Calculated properties

At the r2SCAN level, ordered LaNi<sub>2</sub>Ga<sub>1.5</sub>Al<sub>0.5</sub> (P-4m2) shows an ε′(633 nm) of -6.9 and an imaginary relative permittivity (2nk) at 633 nm of 16.

At the r2SCAN+rVV10 level, La<sub>6</sub>Si<sub>2</sub>AsTe<sub>3</sub> (C2/m) shows an ε′(633 nm) of 6.9 and an imaginary relative permittivity (2nk) at 633 nm of 5.9.